We ran r2SCAN with HSE06's shift on amorphous As31Sb26S25Se18 (remark: a learned potential made the glass) and found that its index of refraction at 1550 nm is 3.315. When a-Ge22In14S58Se6 is calculated with r2SCAN with HSE06's shift (remark: a learned potential made the glass), the index of refraction at 1550 nm is 2.271. We ran r2SCAN with HSE06's shift on a-Sb16Te69Se15 (remark: a learned potential made the glass) and found that its index of refraction at 1550 nm is 4.720. We ran r2SCAN with HSE06's shift on a-Ge35S35Te30 (remark: a learned potential made the glass) and found that its index of refraction at 1550 nm is 3.305.